DFT results

ScZr5Al6 (space group Immm) was studied in r²SCAN, where its interband ε2 (0.5 eV) equals 67, its interband ε2 (0.75 eV) equals 39, its interband ε2 (1 eV) equals 23, its interband ε2 (1.25 eV) equals 18, its interband ε2 (1.5 eV) equals 18 and its interband ε2 (2 eV) equals 17. Within r²SCAN, Hf2CoIrSb2 (space group Pm) is found to have an electron mass (along a) of 1.1 m_e, an electron mass (along b) of 1.9 m_e and an electron mass (normal to the ab plane) of 26 m_e. Within HSE06, Ba3In2MoO9 (space group Immm) is found to have a computed band gap of 2.95 eV. Within r²SCAN, CuRhSnSe4 (space group Imma) is found to have a mean electron effective mass of 0.37 m_e. When CuAlTe2 (I-42d) is measured, the band gap is 2.06 eV and the band gap is 2.06 eV (approximate). Within HSE06, chalcopyrite copper aluminum ditelluride is found to have a computed least direct gap of 2.21 eV and a computed band gap with spin-orbit coupling of 2.00 eV. Within r2SCAN shifted to the HSE06 gap, VRhSn (space group F-43m) is found to have a direct absorption at 589 nm of 88 per μm and an efficiency of an ideal solar cell 0.5 μm thick by direct absorption of 21.3 %. Within r2SCAN+rVV10, InGa5S8 (space group Cc) is found to have a formation energy of -0.78 eV/atom. A (010) film of Au3In5Sn (about 14 Å thick ({110} on the underlying cubic axes), with Sb for the outermost In) was studied in HSE06, where its work function equals 4.31 eV.